DFT results

hcp Sc (space group P63/mmc)
functional: r2SCAN
rms displacement of Sc along c at 298 K: 0.094 Å
√⟨u_⊥c²⟩ of Sc at 298 K: 0.090 Å

YSc2Ga9 (space group P4/mmm)
functional: r2SCAN
elastic constant C11: 140 GPa
elastic constant C12: 48.3 GPa
elastic constant C13: 49.0 GPa
elastic constant C33: 139 GPa
elastic constant C44: 39.3 GPa
elastic constant C66: 38.0 GPa

Li6MgPd12 (space group R-3)
functional: r2SCAN+rVV10
mean atomic volume: 14.2 Å^3/atom

phosphorus substituted for arsenic at the interface of AlAs grown on GaAs(001), at a coverage of 0.78 × 10¹⁴ atoms cm⁻²
functional: r2SCAN
bulk-to-interface segregation energy ΔE_seg (GaAs bulk reference): -0.11 eV
bulk-to-interface segregation energy ΔE_seg (AlAs bulk reference): 0.00 eV
band offset shift (AlAs − GaAs): 0.00 eV

Y5ScMg4 (space group P4/mmm), (001)-oriented surface, terminated by Y over Mg, Y, Mg and Y and, on the other side, terminated by Mg over Y and Sc
functional: r2SCAN
average surface energy of the two slab faces: 1.00 J/m2
mean tensile surface stress τ (in-plane average): 1.2 N/m

Sc2Ge (space group P6_3/mmc)
functional: HSE12+SOC
mean atomic volume: 19.5 Å^3/atom

KYS2(0001) on top of hexagonal MoTe2(0001)
functional: r2SCAN+rVV10 with HSE06 band edges
valence band discontinuity ΔE_v (positive if higher in KYS2): 0.671 eV
conduction band discontinuity ΔE_c (positive if higher in KYS2): 2.71 eV

CdIn4As4Se (space group R3m), Cr on In's site, site 3a at 0 0 0.4, in the growth that favours it most
functional: r2SCAN+rVV10 with HSE06 band edges
formation energy with the Fermi level at midgap: 1.40 eV

CaLa2YRu (space group P4/mmm)
functional: r2SCAN
unscreened Drude plasma frequency ħω_p: 3.12 eV
minimum unscreened ħω_p over polarizations: 3.02 eV
energy of the lowest-lying plasmon: 10.20 eV
−ε_1/ε_2 at 633 nm: 0.23
fraction of incident sunlight absorbed by an opaque specimen: 42 %
light transmittance τ_v of a 10 nm layer: 31 %

YPtGe2 (space group Immm), CB electrons
functional: r2SCAN + spin-orbit coupling
remark: The undoped crystal's own electrons and holes change the coefficient by 10 μV/K or more up to 10²¹ per cm³ at 300 K, up to 10²¹ at 600 K and up to 10²¹ at 900 K, and the second set's often at heavier doping and lower temperature too. Those values, of which some even have their sign reversed, hang on the overlap, and on giving electrons and holes the same relaxation time. HSE06 gives these bands no gap
Seebeck coefficient at 900 K and a carrier concentration of 1e+18 cm⁻³: 8 μV/K
Seebeck coefficient at 900 K and a carrier concentration of 1e+19 cm⁻³: 8 μV/K
Seebeck coefficient at 900 K and a carrier concentration of 1e+20 cm⁻³: 8 μV/K
Seebeck coefficient at 900 K and a carrier concentration of 1e+21 cm⁻³: 6 μV/K

YAgAl (space group P-62m)
functional: BLYP
remark: doubtful: it includes the strain energy of another functional's geometry
formation enthalpy: -0.46 eV atom⁻¹

Zn3Sn(CN2)4 (space group C2)
functional: r2SCAN
theoretical density: 3.59 g/cm3
energy above the convex hull of competing phases: 99 meV/atom
energy of cohesion: 4.79 eV atom⁻¹

VWSe2S2 (space group P-6m2)
functional: r2SCAN+rVV10
phonon free energy F_ph(50 K): 44 meV/atom
phonon free energy F_ph(100 K): 42 meV/atom
phonon free energy F_ph(200 K): 29 meV/atom
phonon free energy F_ph(298 K): 6 meV/atom
phonon free energy F_ph(600 K): -104 meV/atom
phonon free energy F_ph(1000 K): -308 meV/atom

TaZr2 (space group I4/mmm)
functional: PBEsol
mean atomic volume: 20.7 Å^3/atom

Heusler Rh2MnSn (space group Fm-3m), (110) surface, ending in Rh2MnSn over Rh2MnSn
functional: r2SCAN
mean in-plane tensile surface stress: 3.1 N/m

Au3Cu (space group I4/mmm)
functional: r2SCAN+SOC
calculated band gap: 0.00 eV
lab value: Au3Cu (ordered L1_2, Pm-3m): band gap = 0 eV (metallic, no gap)